non-crystalline Hf$_{0.75}$Si$_{0.25}$O$_{0.8}$N$_{0.8}$ was studied in r²SCAN+rVV10 (remark: a learned potential made the glass), where its harmonic heat capacity at 500 K equals 0.339 J/(g K) and its harmonic heat capacity at 600 K equals 0.353 J/(g K).